DFT results

TiSi2 [P21/m] was studied in SG4, where its average DOS within approximately ±0.4 eV of the Fermi level equals 0.285 states/eV per atom. Within DFT-HSE06, Mg2HfZrRh2Ga2 [P-4m2] (ordered P-4m2 structure with 67% unlike-atom pairs) is found to have an average DOS within approximately ±0.4 eV of the Fermi level of 0.408 states/eV per atom.